Calculated properties

Calculations on Ca2Si (dicalcium silicide) (space group P-3m1) with HSE06+D3 yield a total spin moment per formula unit of 0.00 μB.
With HSE06+D3, we obtain for K3Cr2P3S12 (space group P2_1/c) (remark: it relaxed far from the starting structure; in its own antiferromagnetic order) a net moment of 0.00 μB per formula unit.
Calculations on NaNi4H8 (space group I-4m2) with r2SCAN yield a magnetic moment of 0.00 μB/formula unit.
With r2SCANh, we obtain for Ca23PbW7PoO48 (space group P1) a total magnetic moment of 0.00 μB per formula unit.
With PBE, we obtain for HfSi3C4 (space group R3m) a net moment of 0.00 μB per formula unit.
Calculations on SrBi4Si3O13 (space group P6_3) with r2SCAN yield a net moment of 0.00 μB/formula unit.
With HSE06, we obtain for Ga2Se3 (gallium(III) selenide) (space group P3_1) a total spin moment of 0.00 μB per formula unit.
Calculations on CsNiBO3 (space group P212121) with r2SCAN yield a magnetic moment of 0.00 μB per formula unit.
Calculations on CsHfF5 (space group Cmm2) with PBE0 yield a total spin moment of 0.00 μB/formula unit.
With r2SCAN+U, we obtain for RbV3O6 (space group C2/m) (remark: the magnetic order is undecided) a total magnetic moment per formula unit of 4.0 μB.
With r2SCAN+rVV10, we obtain for CoNiPt2 (space group P-6m2) (remark: another spin order may be lower) a total magnetic moment per formula unit of 3.50 μB.
Calculations on HgBe2Te3 (space group Fdd2) with r2SCAN yield a net magnetic moment of 0.00 μB/formula unit.